[r²SCAN] ordered MgTe0.25Se0.75 (R3m) (remark: signs depend on the cell's orientation): second harmonic generation (SHG) coefficient d33 = 5.39 pm/V, second harmonic generation (SHG) coefficient d22 = 3.80 pm/V, second harmonic generation (SHG) coefficient d31 = -2.88 pm/V
[r²SCAN] ordered Mg0.5Zn0.5S (Pmc2_1) (remark: signs depend on the cell's orientation): second harmonic generation (SHG) coefficient d33 = 3.56 pm/V, second harmonic generation (SHG) coefficient d32 = -1.89 pm/V, second harmonic generation (SHG) coefficient d31 = -1.64 pm/V